Computed values

crystal; symmetry; system; functional; mean atomic volume [Å³/atom]
YZnPO; R-3m; -; r²SCAN+D3(BJ); 16.2
Y2ZnAl3; P63/mmc; -; PBEsol; 19.4
LaCo2SnN; Cmcm; -; r2SCAN; 16.5
ThCo3; Cmcm; -; r2SCAN; 16.7
CuCr(PO4)2; P2_1/m; -; r²SCAN+U; 10.6
Ti3O4; I4/mmm; -; r2SCAN; 10.0
Zr3Ti3N; P1; at 6 GPa; r2SCAN; 17.3
NbRu5; Cmmm; -; SevenNet-l3i5 (machine-learned potential); 14.7
Ir7Al; Fm-3m; -; PBEsol; 14.0
Cu2AuAlSe4; I-42m; -; r2SCAN; 22.2
Hf3ZrO8; P-4m2; (110) plane strained biaxially by -2%; PBEsol; 10.5
Ta2Ni5Pd5; Pmmm; uniaxial strain ∥ [010]: -3%; PBEsol; 13.1
La3ZrPd12; P4/mmm; -; r2SCAN; 17.9
NbRuIrCu; Pmmm; (001) plane strained biaxially by +2.4%; r2SCAN; 14.5
Nb11Ta; Cmmm; -; GFN1-xTB (tight binding); 18.8
VxAl1−xB2 (x = 0.75); P6/mmm; random mixed crystal; r2SCAN; 7.9